Computed values

Crystal  Space group  Case  Functional  Result
IrRh2Co4  C2/m  (100) surface, film 4.2 angstroms in thickness  HSE12s  net magnetization 1.63 μB per atom
alpha-La2S3  -  hydrogen in an interstitial position, at the chemical potential limit most favorable to the defect  r2SCAN+rVV10 with HSE06 band edges  defect formation enthalpy with the Fermi energy at midgap 0.70 eV
Sc3SbSe2  C2/c  -  DFT-r2SCAN  C_abs/V of a small sphere in water (400–700 nm) 15 μm²/μm³; C_abs/V of a small sphere in water (700–1350 nm) 18 μm²/μm³
Cs2PbI3Cl  Immm  -  r2SCAN+rVV10  Cs-site Vzz -1.67 ×10²¹ V/m²; η of the EFG at Cs 0.35; absolute value of eQV_zz/h at the cesium nucleus 0.138 MHz; highest-frequency Cs NQR line 0.029 MHz; Pb-site Vzz 8.53 ×10²¹ V/m²; η of the EFG at Pb 0.19